In3S4 in #227
functional: PET-MAD-S 1.6 (machine-learned potential)
cell volume V (Z = 8): 1350 Å³

RhLiCs2Cl6 in #164
functional: optB88-vdW
unit cell volume: 266.3 Å³
number of formula units Z: 1

TiS2 in P-3m1
functional: PBE+D3(BJ)
volume of the unit cell: 53.79 Å³
number of formula units Z: 1

Sn2CaSrO6 in #225
functional: MACE-MPA-0 (machine-learned potential)
cell volume V: 546.7 Å³
number of formula units Z: 4
volume per atom: 13.67 Å³

HfMgN2 in #141
functional: PBEsol
unit cell volume (16 atoms): 177.2 Å³
volume per atom: 11.08 Å³

YLa2SbAs in #26
functional: PBEsol
cell volume: 282.4 Å³
number of formula units Z: 2

Ba3In2P4 in C2/c
functional: r²SCAN
volume of the conventional unit cell: 1095 Å³
number of formula units Z: 4
volume per atom: 30.42 Å³

TiNb2Ga in P4/mmm
functional: r²SCAN
unit cell volume: 67.09 Å³
number of atoms in the cell: 4

Au4InSnSb2 in I4/mmm
functional: MACE-MPA-0 (machine-learned potential)
unit cell volume (16 atoms): 383.5 Å³
volume per atom: 23.97 Å³

C3H12AlN in #160
functional: HSE06+D3
volume of the conventional unit cell (hexagonal axes): 477.1 Å³
number of atoms in the cell: 51

C6H2KN3O7 in P21/m
functional: r2SCAN+rVV10
cell volume V (38 atoms): 421.4 Å³

IrCu4O4 in #71
functional: r²SCAN
volume of the unit cell (18 atoms): 220.9 Å³

Y2Rh2In in Immm
functional: PBEsol
volume of the unit cell: 206.9 Å³
number of formula units Z: 2

Sn2AuAg7Sb2 in #42
functional: PET-MAD-S 1.6 (machine-learned potential)
volume of the conventional unit cell (Z = 4): 1001 Å³

Zn2BaCsSb4 in #99
functional: r2SCAN+rVV10
volume of the unit cell (Z = 1): 256.2 Å³

GaInCu2Se4 in #82
functional: PBE
conventional cell volume: 385.7 Å³
number of atoms in the cell: 16

Pt2NbGe3 in #6
functional: r²SCAN
volume of the conventional unit cell (6 atoms): 101.9 Å³
volume per atom: 16.98 Å³

In5P2As2Sb in #8
functional: PET-OMAD-S (machine-learned potential)
unit cell volume (20 atoms): 563.1 Å³
volume per atom: 28.16 Å³

delafossite ScAgO2 in #166
functional: HSE06
cell volume (hexagonal axes): 166.2 Å³
number of atoms in the cell: 12

NiTa in #166
functional: r²SCAN
conventional cell volume (hexagonal axes): 1088 Å³
number of formula units Z: 39
volume per atom: 13.95 Å³

AgAu2Ge2Si3P6 in I-42m
functional: r²SCAN
unit-cell volume: 1054 Å³
number of atoms in the cell: 56

MoTaCN in #156
functional: PET-OMat-S (machine-learned potential)
cell volume V: 43.29 Å³
number of formula units Z: 1
volume per atom: 10.82 Å³

GaV2 in #139
functional: r²SCAN
conventional cell volume (6 atoms): 83.64 Å³
volume per atom: 13.94 Å³

ZnMg7 in #187
functional: BEEF-vdW
volume of the unit cell: 173.8 Å³
number of atoms in the cell: 8

rock-salt lead telluride
functional: PBE
volume of the conventional unit cell: 283.4 Å³
number of formula units Z: 4

Sc3AlIn2N6 in Cm
functional: PBEsol
unit-cell volume (24 atoms): 270.4 Å³
volume per atom: 11.26 Å³

HfPt3S3Se5 in Pm
functional: vdW-DF3-opt1
unit cell volume (Z = 1): 252.6 Å³

Ni2BaSi in #166
functional: MACE-MPA-0 (machine-learned potential)
unit cell volume (hexagonal axes): 243.3 Å³
number of atoms in the cell: 12

ZnMgO2 in #26
functional: r2SCAN+D3(BJ)-ATM
cell volume: 93.72 Å³
number of formula units Z: 2

cobalt aluminide in #198
functional: PET-OMat-S (machine-learned potential)
volume of the unit cell (8 atoms): 96.99 Å³
volume per atom: 12.12 Å³

InTlS in #63
functional: PBEsol
volume of the conventional unit cell (12 atoms): 320.9 Å³

SnSe3 in #129
functional: LDA+SOC
remark: doubtful: it relaxed to a cell whose proportions differ from the given one's by over 8%
unit cell volume (Z = 2): 187.8 Å³
volume per atom: 23.48 Å³